[r2SCAN meta-GGA] Ba7La (#225): closest Ba–Ba contact distance = 4.43 Å, minimum barium–lanthanum bond distance d_min = 4.43 Å